Rb3NaCu2F9 [P-3m1] was studied in r2SCAN shifted to the HSE06 gap, where its calculated absorption edge offset above E_g equals 0.06 eV and its optical absorption edge at 10 μm⁻¹ (direct transitions only) equals 1.04 eV.

Ni3Si2 [P21/m] was studied in r2SCAN, where its heat of formation equals -0.48 eV per atom. Measurements on Ni3Si2 (Cmc21) find a formation enthalpy of -232.3 kJ/mol (298 K).

LaCu2Si [R-3m] was studied in r2SCAN, where its elastic constant C11 equals 187 GPa, its elastic constant C12 equals 67.6 GPa, its elastic constant C13 equals 53.7 GPa, its elastic constant C33 equals 137 GPa, its elastic constant C44 equals 26.9 GPa and its elastic constant C14 equals 1.5 GPa.

Within r2SCAN, Y2IrGa3 [Cm] is found to have a L* of 76, a redness (a*) of 3, a CIE 1976 b* coordinate of 4 and a chroma C* of 5.

As_{Se} (next to 3 Bi) in Ca2Bi2Se5 [P-3m1] (dopant: As, 5%) was studied in r2SCAN+D3(BJ) (remark: doubtful: the moment doesn't fit the electron count, so bands are partly filled on this k-mesh), where its total magnetization of the cell equals 0.556 Bohr magnetons and its largest on-site spin moment equals 0.160 Bohr magnetons.

Within r2SCAN+rVV10 with HSE06 band edges, N_{Te} in Ag2HgGeTe2S2 [C2] is found to have an acceptor level (0/−) above E_v of 0.07 eV and an acceptor level (0/−) below E_c of 0.79 eV.

Within r2SCAN, FeRh5Ni2 [I4/mmm] is found to have a heat of formation of -0.02 eV per atom.

Within HSE06, F_{O} in PtIn6Ge2O9 [Fm-3m] (on the 4b lattice site at 0.5, 0.5, 0.5) is found to have a donor level (+/0) above E_v of 2.53 eV and a donor level (+/0) below E_c of 0.01 eV.

Within HSE06, BeHg2SeTe2 [Imm2] is found to have a volume per atom of 28.3 Å³/atom.

Within r2SCAN+rVV10, CeSc2I6 [C2/m] is found to have a magnetic moment per atom of 0.00 μB per atom.

Mn on Zn's site in ZnBeGe2N4 [I-4] was studied in HSE06, where its double donor level (2+/+) above E_v equals 0.05 eV, its double donor level (2+/+) below E_c equals 3.78 eV, its donor level (+/0) above E_v equals 0.81 eV and its donor level (+/0) below E_c equals 3.01 eV.

Within r2SCAN+rVV10, LiPaS3 [C2/m] is found to have a mean Bader basin volume V_Bader of Li of 4.0 Å^3, a mean Bader basin volume V_Bader of Pa of 18.5 Å^3 and a mean Bader basin volume V_Bader of S of 32.7 Å^3.

Within r2SCAN, MnAlCr2Se6 [R3] (600 K) is found to have an upper cut-off frequency enclosing 50% of the integrated spectral thermal conductivity κ(ω) of 55 1/cm and an upper cut-off frequency enclosing 90% of the integrated spectral thermal conductivity κ(ω) of 111 1/cm.

SiOCl2 [P-1] was studied in r2SCAN+rVV10, where its calculated minimum direct energy gap equals 6.31 eV.

Within r2SCAN, Ce on Hf's site in amorphous HfAl2O5 (mean over sites) (remark: the same calculation in HSE06 failed its lab check; a learned potential made the glass) is found to have a donor level (+/0) above E_v of -0.07 eV and an acceptor level (0/−) above E_v of 2.72 eV.

Sc2CoNiGa [Imm2] was studied in r2SCAN, where its DOS(E_F) equals 0.62 per eV per atom.

Within r2SCAN, La2RhAu3Ge4 [P-4m2] is found to have a DOS(E_F) of 0.54 per eV per atom.

YRhAg [P63/mmc] was studied in r2SCAN, where its unscreened free-electron (Drude) plasma energy equals 4.72 eV, its lowest of the three principal unscreened plasma energies equals 4.37 eV, its energy of the lowest-lying plasmon equals 11.40 eV, its solar energy absorption of an opaque layer equals 41 %, its fraction of daylight transmitted by a 10-nm-thick film equals 20 % and its width of the hyperbolic region equals 0.00 eV.

TiPd2Cu [I4/mmm] was studied in r2SCAN, where its L* equals 79, its redness (a*) equals 0.00, its CIE 1976 b* coordinate equals 2 and its chroma C* equals 2.

WC-type VN was studied in r2SCAN, where its shear modulus of elasticity equals 279 GPa and its modulus of elasticity equals 664 GPa. In the lab, VN (Fm-3m) shows a shear modulus of 159 GPa (isotropic average). In the lab, VN (NaCl type, Fm-3m) shows a Young's modulus of 357 GPa.

Within r2SCAN, Zr12InAl3 [P4/mmm] is found to have a L* of 80, a redness (a*) of -3, a CIE 1976 b* coordinate of 0.00 and a chroma C* of 3.

Ga2GePo [I-42d] was studied in r2SCAN+rVV10, where its absolute value of eQV_zz/h at the germanium nucleus equals 3.91 MHz, its maximum germanium nuclear quadrupole resonance (NQR) frequency equals 0.651 MHz, its main component V_zz of the EFG tensor at Po equals -6.96 ×10²¹ V/m² and its Po quadrupolar asymmetry parameter η_Q equals 0.00.

Within PBEsol, Ag_{In} (4-fold site) in MgLa2Zn4In3 [C222] (1 out of 9) is found to have an energy of substitution of 0.72 eV.

Within r2SCAN, La6MgCo2 [C2/m] is found to have a main component V_zz of the EFG tensor at Mg of -0.59 ×10²¹ V/m², a Mg quadrupolar asymmetry parameter η_Q of 0.67, an absolute value of eQV_zz/h at the magnesium nucleus of 2.85 MHz, a maximum magnesium nuclear quadrupole resonance (NQR) frequency of 0.794 MHz, a main component V_zz of the EFG tensor at Co of 10.5 ×10²¹ V/m² and a Co quadrupolar asymmetry parameter η_Q of 0.05.